{"compound": "SnO2", "space_group": "P6222", "method": "r2SCAN meta-GGA", "cell volume (Z = 3) [Å³]": 204.6}
{"compound": "C5Cl2BrI2N", "space_group": "P21/c, #14", "method": "rVV10", "cell volume [Å³]": 951.5, "number of atoms in the cell": 44}
{"compound": "Cs3Cl3F4", "space_group": "I4/mcm, #140", "method": "r2SCAN meta-GGA", "cell volume [Å³]": 1068, "number of atoms in the cell": 40}
{"compound": "In2Ca3Ge4", "space_group": "C2/m, #12", "method": "r2SCAN meta-GGA", "cell volume (Z = 2) [Å³]": 438.7}
{"compound": "TlRuF6", "space_group": "R-3m", "method": "r2SCAN meta-GGA", "cell volume (hexagonal axes, Z = 3) [Å³]": 386.6}
{"compound": "Ga9Cd2ZnLa3", "space_group": "F222, #22", "method": "MACE-MPA-0 (machine-learned potential)", "cell volume [Å³]": 1279, "number of atoms in the cell": 60, "volume per atom [Å³]": 21.32}
{"compound": "silicon(IV) bromide", "space_group": "I-43m, #217", "method": "rev-vdW-DF2", "remark": "doubtful: two programs disagree under rev-vdW-DF2", "cell volume [Å³]": 380.0, "number of atoms in the cell": 10}
{"compound": "barium metatitanate", "space_group": "C2221, #20", "method": "HSE06 hybrid DFT", "cell volume (Z = 12) [Å³]": 792.9, "volume per atom [Å³]": 13.21}
{"compound": "TiThSb", "space_group": "I4/mmm, #139", "method": "r²SCAN+rVV10", "cell volume (12 atoms) [Å³]": 305.0}
{"compound": "AlMn2Nd2GeSi2", "space_group": "Amm2, #38", "method": "r2SCAN meta-GGA", "cell volume [Å³]": 314.2, "number of atoms in the cell": 16}
{"compound": "SbTe5", "space_group": "P2/m, #10", "method": "PET-OMAD-S (machine-learned potential)", "cell volume (Z = 1) [Å³]": 187.4, "volume per atom [Å³]": 31.24}
{"compound": "BiCdCr2", "space_group": "Fmmm, #69", "method": "DFT (PBE)", "cell volume [Å³]": 656.6, "number of formula units Z": 8}
{"compound": "Heusler InCo2Fe", "method": "HSE06 hybrid DFT", "cell volume (Z = 4) [Å³]": 229.1}
{"compound": "MgAl", "space_group": "Pmma", "method": "DFT-LDA", "cell volume (Z = 2) [Å³]": 73.10, "volume per atom [Å³]": 18.28}
{"compound": "V9Cu", "space_group": "Cmmm", "method": "DFT (PBEsol)", "cell volume [Å³]": 255.3, "number of formula units Z": 2}
{"compound": "Ba2MgSi2O7", "space_group": "P-421m", "method": "r2SCAN meta-GGA", "cell volume (Z = 2) [Å³]": 366.0}
{"compound": "NiIrMnV", "space_group": "Pmmm, #47", "method": "r2SCAN meta-GGA", "remark": "doubtful", "cell volume [Å³]": 51.10, "number of formula units Z": 1}
{"compound": "Ag3K3SbAs", "space_group": "R3m, #160", "method": "DFT (PBEsol)", "cell volume (hexagonal axes) [Å³]": 681.3, "number of atoms in the cell": 24}
{"compound": "Sr2ZrAlO6", "space_group": "Fm-3m", "method": "DFT (PBEsol)", "cell volume [Å³]": 495.3, "number of atoms in the cell": 40}
{"compound": "Zn4MgO5", "space_group": "P3m1, #156", "method": "HSE06 hybrid DFT", "cell volume [Å³]": 238.4, "number of formula units Z": 2}
{"compound": "InMgSiN3", "space_group": "Cc, #9", "method": "r2SCAN meta-GGA", "cell volume (24 atoms) [Å³]": 289.2, "volume per atom [Å³]": 12.05}
{"compound": "LiSiP", "space_group": "Cmcm, #63", "method": "HSEsol", "cell volume [Å³]": 209.8, "number of formula units Z": 4}
{"compound": "Cd2Al2Se3Te2", "space_group": "P-3m1", "method": "HSE06+D3", "cell volume [Å³]": 245.9, "number of atoms in the cell": 9}
{"compound": "platinum monosilicide", "space_group": "Pm-3m, #221", "method": "revTPSS", "cell volume (Z = 1) [Å³]": 28.17, "volume per atom [Å³]": 14.08}